rhombohedral ZnCdHfGeO₆ (R3) / DFT (PBE) / unit cell volume (hexagonal axes, 30 atoms): 342.1 Å³
tetragonal Ti₂WCr₃ (P4/mmm) / r2SCAN meta-GGA / volume of the unit cell (Z = 1): 85.65 Å³ / volume per atom: 14.27 Å³